{"compound": "PbZnS2", "space_group": "Cm", "method": "PET-OMAD-S (machine-learned potential)", "unit cell volume [Å³]": 192.3, "number of atoms in the cell": 8}
{"compound": "YZr2N3", "space_group": "P-3m1", "method": "r2SCAN", "volume of the unit cell (6 atoms) [Å³]": 76.56}
{"compound": "LiScN2I2", "space_group": "P21/c", "method": "PBEsol", "unit cell volume [Å³]": 324.5, "number of formula units Z": 2, "volume per atom [Å³]": 27.04}
{"compound": "Ca3P2 (calcium phosphide)", "space_group": "P-3m1", "method": "PBEsol", "volume of the unit cell (Z = 1) [Å³]": 126.5}
{"compound": "KZn4Sb3O12", "space_group": "R3", "method": "r2SCAN", "conventional cell volume (hexagonal axes, Z = 3) [Å³]": 751.2}
{"compound": "Cr4MoGe3", "space_group": "I4/mcm", "method": "PBE", "unit cell volume [Å³]": 445.4, "number of formula units Z": 4}
{"compound": "Mo4Se5Te3", "space_group": "P3m1", "method": "r2SCAN+D3(BJ)", "unit cell volume (12 atoms) [Å³]": 266.4, "volume per atom [Å³]": 22.20}
{"compound": "Au9HgSn2", "space_group": "C2", "method": "r2SCAN", "unit cell volume (24 atoms) [Å³]": 451.5}
{"compound": "Ba2Au3Ga5", "space_group": "Ibam", "method": "r2SCAN", "volume of the unit cell [Å³]": 904.8, "number of atoms in the cell": 40}
{"compound": "inverse perovskite Ca3TlN", "method": "r2SCAN", "cell volume (Z = 1) [Å³]": 118.4, "volume per atom [Å³]": 23.67}
{"compound": "TiTa2C2", "space_group": "Immm", "method": "HSE12s", "unit cell volume (Z = 2) [Å³]": 125.5}
{"compound": "HfWCSi", "space_group": "R3m", "method": "LDA", "volume of the conventional unit cell (hexagonal axes) [Å³]": 164.7, "number of formula units Z": 3, "volume per atom [Å³]": 13.72}
{"compound": "A15 Cr3Ir", "method": "PBEsol", "unit cell volume (8 atoms) [Å³]": 96.97}
{"compound": "CuInS2 (copper indium sulfide)", "space_group": "P3m1", "method": "r2SCAN+rVV10", "unit-cell volume [Å³]": 76.32, "number of formula units Z": 1, "volume per atom [Å³]": 19.08}
{"compound": "RbZr4Cl5", "space_group": "P2/c", "method": "r2SCAN+rVV10", "cell volume V (40 atoms) [Å³]": 998.0}
{"compound": "Ba2Nd2Cu2Ti2O11", "space_group": "P4/mmm", "method": "r2SCAN", "volume of the unit cell [Å³]": 241.5, "number of atoms in the cell": 19}
{"compound": "Ag3BeTeI3", "space_group": "R3m", "method": "r2SCAN", "cell volume V (hexagonal axes) [Å³]": 769.4, "number of formula units Z": 3}
{"compound": "HfNbV4", "space_group": "R-3m", "method": "PBE", "cell volume (hexagonal axes) [Å³]": 567.8, "number of atoms in the cell": 36}
{"compound": "Ga2TeSe", "space_group": "R3m", "method": "PBE+D3(BJ)", "cell volume V (hexagonal axes) [Å³]": 326.5, "number of atoms in the cell": 12, "volume per atom [Å³]": 27.21}
{"compound": "AuCu", "space_group": "Pm-3m", "method": "SCAN+rVV10", "unit-cell volume (Z = 1) [Å³]": 28.12}
{"compound": "PdCuIn", "space_group": "P3m1", "method": "MACE-MPA-0 (machine-learned potential)", "cell volume [Å³]": 48.69, "number of formula units Z": 1, "volume per atom [Å³]": 16.23}
{"compound": "InAl2CrSe6", "space_group": "C2/c", "method": "r2SCAN", "unit cell volume [Å³]": 945.2, "number of atoms in the cell": 40}
{"compound": "Ag2HgCl3I", "space_group": "P1", "method": "PBEsol", "unit cell volume [Å³]": 208.3, "number of formula units Z": 1, "volume per atom [Å³]": 29.75}
{"compound": "AlGa3P4", "space_group": "P-43m", "method": "LDA", "volume of the unit cell [Å³]": 158.3, "number of formula units Z": 1}
{"compound": "PtSi29N40", "space_group": "P1", "method": "r2SCAN0", "conventional cell volume [Å³]": 721.0, "number of atoms in the cell": 70, "volume per atom [Å³]": 10.30}
{"compound": "InBiS2", "space_group": "C2/m", "method": "SevenNet-l3i5 (machine-learned potential)", "volume of the conventional unit cell (16 atoms) [Å³]": 425.0, "volume per atom [Å³]": 26.56}
{"compound": "Na3LuI6", "space_group": "C2", "method": "r2SCAN+rVV10", "conventional cell volume (Z = 2) [Å³]": 737.6}
{"compound": "Ca6Ge2SO", "space_group": "C2/m", "method": "r2SCAN", "volume of the unit cell (20 atoms) [Å³]": 487.5}
{"compound": "FeCoPt6", "space_group": "Fm-3m", "method": "MACE-MPA-0 (machine-learned potential)", "cell volume V [Å³]": 474.4, "number of formula units Z": 4}
{"compound": "Al6WO12", "space_group": "R-3", "method": "HISS", "conventional cell volume (hexagonal axes, Z = 3) [Å³]": 507.3}
{"compound": "Ag5Se", "space_group": "P-62m", "method": "r2SCAN", "volume of the conventional unit cell [Å³]": 108.4, "number of formula units Z": 1, "volume per atom [Å³]": 18.07}
{"compound": "KAg2VS4", "space_group": "Pma2", "method": "r2SCAN+rVV10", "unit cell volume [Å³]": 427.2, "number of atoms in the cell": 16, "volume per atom [Å³]": 26.70}